DFT results

compound & space group & functional & result \\
\hline
Hf3IrCu2Al3 & P-62m & r²SCAN & N_5d(E$_{F}$) of Hf in states/(eV·Hf atom) 0.98; N_5d(E$_{F}$) of Ir in states/(eV·Ir atom) 0.39; N_3d(E$_{F}$) of Cu in states/(eV·Cu atom) 0.18; N_3p(E$_{F}$) of Al in states/(eV·Al atom) 0.40 \\
CaMg2Ag2 & I4/mmm & r²SCAN & N_3d(E$_{F}$) of Ca in states/(eV·Ca atom) 0.57; N_4d(E$_{F}$) of Ag in states/(eV·Ag atom) 0.031 \\
Sc$_{6}$Rh$_{7}$Al$_{16}$ & Fm$\bar{3}$m, #225 & r²SCAN & N_3d(E$_{F}$) of Sc in states/(eV·Sc atom) 1.09; N_4d(E$_{F}$) of Rh in states/(eV·Rh atom) 0.33; N_3p(E$_{F}$) of Al in states/(eV·Al atom) 0.22 \\
CaMgAu$_{2}$Ga$_{2}$ & P$\bar{3}$m1, #164 & r²SCAN & N_3d(E$_{F}$) of Ca in states/(eV·Ca atom) 0.35; N_5d(E$_{F}$) of Au in states/(eV·Au atom) 0.075; N_4s(E$_{F}$) of Ga in states/(eV·Ga atom) 0.039; N_4p(E$_{F}$) of Ga in states/(eV·Ga atom) 0.59 \\